At the r²SCAN+rVV10 shifted to the HSE06 gap level, molybdenum sulfoselenide (MoSeS) (space group P-6m2, no. 187) shows a refractive index at long wavelengths of 3.58, an electronic permittivity of 12.8, a refractive index at 589 nm of 4.63, a birefringence at long wavelengths of 0.791, a birefringence at 589 nm of 1.760 and an onset of direct absorption at 1 per μm of 1.83 eV. According to r²SCAN+rVV10, C16H10F10KNO (space group P-1) has a volume of 10.8 Å³/atom. According to r2SCAN, Pd7Cu4In (space group P-1, no. 2) has a nearest neighbours (Pd–Cu) of 2.60 Å, a nearest neighbours (Pd–Pd) of 2.66 Å and a nearest neighbours (Pd–In) of 2.70 Å. At the LDA level, LiFe2B2 (space group I4/mmm, no. 139) shows a net moment of 0.00 μB/atom. At the r²SCAN+rVV10 with HSE06 band edges level, Al on Zr's site in 1T-ZrS2 (space group P-3m1) (in the growth that favours it most) (remark: further charges may be stable) shows a formation energy with Fermi level at valence band top (charge +1) of 1.45 eV and a formation energy with Fermi level at valence band top (charge -1) of 1.90 eV. At the r2SCAN level, La2Ag4Zn5 (space group Fmmm, no. 69) shows a nearest neighbours (Ag–Zn) of 2.62 Å, a nearest neighbours (Zn–Zn) of 2.74 Å and a nearest neighbours (La–Ag) of 3.16 Å. At the r2SCAN level, Y2Rh2CuSi3 (space group Amm2, no. 38) shows a plasma energy of 3.9 eV, a root mean square Fermi speed of 0.50 ×10⁶ m/s, a coupling weighted logarithmic mean phonon energy of 20 meV, a coupling weighted root mean square phonon energy of 26 meV, a lambda times mean square phonon energy of 210 meV² and a phonon energy below which half of lambda lies of 17 meV. According to MS0, Cs3HF2 (space group P-3m1, no. 164) has a volume of 29.1 Å³/atom. According to r²SCAN with HSE06 band edges, the H interstitial (H_{i}) in wurtzite aluminium nitride (space group P6_3mc, no. 186) (optimal growth conditions for forming the defect) has a formation energy with Fermi level in mid gap of 2.62 eV. According to r²SCAN+rVV10, NbW2S4Te2 (space group Cm, no. 8) has a density of states within about 0.2 eV of the Fermi level of 0.348 states/eV per atom. At the r2SCAN level, Ca4ZrN3 (space group P21/m) (wavelength: 633, thickness: 10) shows a least plasma energy over polarisations of 0.43 eV, a ratio of the second-greatest to the greatest of the three principal plasma energies of 0.48, a reflectance at 633 nm of 21 %, a plasmonic quality −ε1/ε2 at 633 nm of 0.00, a lightness L* of 53 and a redness a* of 1. At the HISS level, CrZn3 (space group I4/mmm, no. 139) shows a net moment of 1.02 μB/atom. At the r²SCAN+U level, Ac4MgCr3O12 (space group P-1) shows a mean Bader basin volume (Mg) of 4.3 Å³, a mean Bader basin volume (Cr) of 7.1 Å³, a mean Bader basin volume (Ac) of 19.6 Å³ and a mean Bader basin volume (O) of 11.8 Å³. At the r2SCAN level, HfNi2Al5 (space group I4/mmm, no. 139) (-3% (001) biaxial strain) shows a lattice constant a of 3.859 Å, a lattice constant c of 14.72 Å, a density of 6.526 g/cm³, a mean distance to the nearest neighbour of 2.480 Å, a shortest distance from Ni to its first shell of neighbours of 2.397 Å and a longest distance from Ni to its first shell of neighbours of 2.737 Å. At the r²SCAN+rVV10 level, CsYbS2 (space group R-3m, no. 166) (evaluated at temperature T = 300 K) shows a lattice thermal conductivity (a) of 6.2 W/(m K), a lattice thermal conductivity (b) of 6.2 W/(m K) and a lattice thermal conductivity (c) of 3.3 W/(m K). According to r²SCAN+rVV10, zinc-blende aluminium antimonide has a net moment of 0.00 μB/atom. According to r2SCAN, RbOs2O6 (space group Fd-3m) has a nearest neighbours (Os–O) of 1.91 Å and a nearest neighbours (Rb–O) of 3.12 Å. According to r²SCAN+rVV10, cubic CoSi(100)/cubic TaC(100) has a work of separation of 2.91 J/m², a shortest distance across of 1.97 Å and a contact potential of 1.03 eV. At the r²SCAN+U level, CoAlO3 (space group R32, no. 155) shows a bulk modulus of 265 GPa. At the r²SCAN+rVV10 with HSE06 band edges level, cubic Y2O3(110)/rhombohedral RbIO3(11-20), coincidence cell 2 shows a valence offset (film less substrate) of -0.353 eV and a conduction offset (film less substrate) of 1.74 eV. According to r²SCAN+rVV10, SiSF8 (space group R3, no. 146) has a bulk modulus of 5 GPa. According to r²SCAN+D3(BJ), PoGa2S4 (space group I4/m) has a volume of 23.8 Å³/atom. At the r²SCAN+rVV10 level, Ag3InTiS4 (space group P-43m, no. 215) shows a mean Bader charge (Ag) of 0.38 e, a mean Bader charge (In) of 0.78 e, a mean Bader charge (Ti) of 1.70 e and a mean Bader charge (S) of -0.91 e. At the r²SCAN+rVV10 level, a (021) slab of Rb2SnCl2F2 (space group Pnma, no. 62) shows a surface energy of 0.20 J/m2.